Computed values

According to r2SCAN+rVV10, Tl2CaGeTe4 [No. 121] has a magnetic moment per formula unit of 0.00 μB. At the r²SCAN level, Gd4Si3S12 [No. 161] shows a magnetic moment per formula unit of 0.00 μB. According to r²SCAN, Li4MgF6 [No. 5] has a magnetic moment per formula unit of 0.00 μB. According to r²SCAN, La2Ir7 [R-3m] has a magnetic moment per formula unit of 0.00 μB. According to r²SCAN, Cu2HfSe3 [Cc] has a magnetic moment per formula unit of 0.00 μB. At the r²SCAN level, Sr3Mn2O7 [No. 139] shows a magnetic moment per formula unit of 0.00 μB. At the r2SCAN+rVV10 level, CaLa2GeBr4 [No. 164] shows a magnetic moment per formula unit of 0.00 μB. At the PBE level, TiNiZn [No. 194] shows a magnetic moment per formula unit of 0.00 μB. According to rev-vdW-DF2, PtGe2Te2I2Br2 [No. 164] has a magnetic moment per formula unit of 0.00 μB. At the r²SCAN level, Ba2SeS [No. 166] shows a magnetic moment per formula unit of 0.00 μB. According to r²SCAN, IrSb2 [No. 14] has a magnetic moment per formula unit of 0.00 μB. According to HSE06, TaSbO5 [No. 9] has a magnetic moment per formula unit of 0.00 μB.